formula & symmetry & method & result \\
\hline
monoclinic Ag$_2$CdSiTe$_2$Se$_2$ & C2 & HSE06 with spin–orbit coupling & intrinsic conductivity per unit relaxation time (σ/τ) at T = 600 K 3.3e-05 ×10¹⁸ per Ω m s; intrinsic conductivity per unit relaxation time (σ/τ) at T = 900 K 0.0033 ×10¹⁸ per Ω m s \\
half-Heusler ZrRhSb & - & HSE06 with spin–orbit coupling & intrinsic conductivity per unit relaxation time (σ/τ) at T = 900 K 0.0016 ×10¹⁸ per Ω m s \\
rhombohedral Sb$_2$TeS$_2$ & R3m & HSE06 with spin–orbit coupling & undoped conductivity σ along lattice vector a divided by scattering time τ at 600 K 0.0093 ×10¹⁸ per Ω m s; undoped conductivity σ along lattice vector a divided by scattering time τ at 900 K 0.17 ×10¹⁸ per Ω m s; undoped electrical conductivity over relaxation time along the c axis at 600 K 0.0057 ×10¹⁸ per Ω m s; undoped electrical conductivity over relaxation time along the c axis at 900 K 0.091 ×10¹⁸ per Ω m s \\
monoclinic ZnSnAsP & Cc & HSE06 with spin–orbit coupling & intrinsic conductivity per unit relaxation time (σ/τ) at T = 600 K 4.1e-05 ×10¹⁸ per Ω m s; intrinsic conductivity per unit relaxation time (σ/τ) at T = 900 K 0.0034 ×10¹⁸ per Ω m s \\